First-principles data

r2SCAN predicts that tetragonal Cu2GaNb in P4/mmm has a unit cell volume of 55.65 Å³ and a number of atoms in the cell of 4.

r2SCAN predicts that monoclinic Ga4LaNd3O12 in Pm has a unit cell volume of 232.8 Å³, a number of atoms in the cell of 20 and a volume per atom of 11.64 Å³.

r2SCAN-L predicts that monoclinic AgBi3O6 in P2/m has a unit cell volume (10 atoms) of 154.1 Å³.

r2SCAN+rVV10 gives ZnHfN2 in P63mc a unit cell volume (Z = 2) of 95.76 Å³ and a volume per atom of 11.97 Å³.

PET-OMAD-S (machine-learned potential) predicts that orthorhombic ordered WSi0.5Ge1.5 in Amm2 has a unit cell volume (12 atoms) of 177.1 Å³.

PBEsol gives Ni2TiSn in Fm-3m a unit cell volume of 220.2 Å³, a number of formula units Z of 4 and a volume per atom of 13.76 Å³.

SevenNet-l3i5 (machine-learned potential) predicts that tetragonal Fe2HfW in P4/mmm has a unit cell volume of 58.46 Å³ and a number of atoms in the cell of 4.

r2SCAN gives pyrochroite H2MnO2 a unit cell volume (5 atoms) of 44.40 Å³ and a volume per atom of 8.880 Å³.

r2SCAN gives hexagonal Au2IrZn3Zr3 in P-62m a unit cell volume of 157.9 Å³ and a number of formula units Z of 1.

MS2 predicts that GaB3P4 in P-43m has a unit cell volume of 109.8 Å³ and a number of atoms in the cell of 8.

PBE predicts that orthorhombic As3BaNi5 in Cmcm has a unit cell volume (36 atoms) of 567.0 Å³.

PBEsol gives rhombohedral RhRu in R-3m a unit cell volume (hexagonal axes, 6 atoms) of 80.51 Å³ and a volume per atom of 13.42 Å³.

PBEsol predicts that orthorhombic C6HfMoSi4 in Pmm2 has a unit cell volume of 138.3 Å³ and a number of formula units Z of 1.

r2SCAN predicts that orthorhombic B4Ru10Sc3Ta3 in Amm2 has a unit cell volume (40 atoms) of 540.0 Å³.

r2SCAN+rVV10 gives tetragonal STaZr in P4/nmm a unit cell volume (Z = 2) of 109.0 Å³.

MACE-MPA-0 (machine-learned potential) predicts that cubic BaFe4InO7 in F-43m (remark: not the ground state) has a unit cell volume of 758.3 Å³, a number of atoms in the cell of 52 and a volume per atom of 14.58 Å³.

vdW-DF3-opt1 gives orthorhombic Au2Ta in Immm a unit cell volume (6 atoms) of 102.0 Å³.

HSE06 gives SrCuSBr in P4/nmm a unit cell volume (Z = 2) of 188.7 Å³.

PBEsol predicts that rhombohedral CoNi3Si4 in R3 has a unit cell volume (hexagonal axes, Z = 3) of 262.3 Å³.

r2SCAN predicts that trigonal Ni2Pd19Sr9 in P-3m1 has a unit cell volume (30 atoms) of 588.6 Å³.

PBEsol gives monoclinic InLuO3 in P21/m a unit cell volume (10 atoms) of 151.7 Å³.

PET-OMat-S (machine-learned potential) predicts that AgCo3InBi in P-6m2 has a unit cell volume of 99.12 Å³, a number of formula units Z of 1 and a volume per atom of 16.52 Å³.

r2SCAN gives monoclinic Ba2CrFeO8 in P21/m a unit cell volume of 366.7 Å³ and a number of atoms in the cell of 24.

LDA predicts that orthorhombic CsTe6Zr2 in Immm has a unit cell volume of 563.8 Å³ and a number of atoms in the cell of 18.